* AgScTe2 [P-421m, #113]: r2SCAN+rVV10 unit cell volume (8 atoms) 211.8 Å³
* Hf4ZrTiS2Se10 [P1, #1]: r2SCAN+D3(BJ) volume of the unit cell 435.9 Å³, number of formula units Z 1, volume per atom 24.22 Å³